Simulation summary

## Ti2MnCo3 [Pmma]
GGA-PBE results
conventional cell volume (12 atoms): 153.5 Å³
volume per atom: 12.79 Å³

## CdGePSb [R3m]
RPBE results
conventional cell volume (hexagonal axes, 12 atoms): 357.2 Å³